PBEsol+DMFT predicts that NbWPd2Si2 (space group P21/m) has a coefficient of the T-linear term in the electronic heat capacity of 5.772 mJ/(mol K²).
r2SCAN, harmonic, at constant volume predicts that LiIn2GaF6 (space group Fm-3m, No. 225) (element: Li) has a C_V(298 K) from r2SCAN harmonic phonons of 225 J/(mol K).
GGA-PBEsol gives YPd2Si2 (space group I4/mmm, No. 139) a frequency of the lowest Γ-point optical mode (negative values denote imaginary frequencies) of 109.9 1/cm, a mean linear thermal expansivity at 300 K of 10.55 10⁻⁶/K, a Grüneisen constant γ at 300 K of 1.960, a Cp (300 K) of 117.40 J/(mol K) and an entropy at 298.15 K of 153.00 J/(mol K).
r2SCAN+rVV10 gives Ba2OI2 (space group Ibam, No. 72) a C_V at 50 K of 68.5 J/(mol K), a C_V at 100 K of 95.5 J/(mol K), a C_V at 200 K of 113.5 J/(mol K), a C_V at 298 K of 119.0 J/(mol K), a C_V at 600 K of 123.0 J/(mol K) and a C_V at 1000 K of 124.0 J/(mol K).
r²SCAN gives MnAu2Zn8 (space group Immm, No. 71) an E_above_hull of 27 meV atom⁻¹, an energy of cohesion of 2.12 eV per atom, a N(E_F) of 0.28 per eV per atom, an unrenormalised electronic heat capacity coefficient of 7.3 mJ/(mol K²), a ρ_calc of 9.73 g/cm3 and a formation energy per atom including spin-orbit coupling of -0.146 eV per atom.
r²SCAN predicts that PdCuSb2 (space group P-3m1, No. 164) has an E_above_hull of 45 meV atom⁻¹, an energy of cohesion of 3.48 eV per atom, a N(E_F) of 0.40 per eV per atom, an unrenormalised electronic heat capacity coefficient of 3.76 mJ/(mol K²), a ρ_calc of 8.57 g/cm3 and a formation energy per atom including spin-orbit coupling of -0.209 eV per atom.
PBEsol+DMFT gives CoCuAl5 (space group R3m, No. 160) a coefficient of the T-linear term in the electronic heat capacity of 11.424 mJ/(mol K²).
r2SCAN, harmonic predicts that Zr6PtBi2 (space group P-62m, No. 189) has a band-edge frequency ratio f_upper/f_lower of the first phononic bandgap calculated with r2SCAN (1 if no gap exists) of 1.1, a vibrational zero-point energy at the r²SCAN level of 25.1 meV atom⁻¹ and a phonon entropy at 298 K calculated with r2SCAN of 340.2 J/(mol K).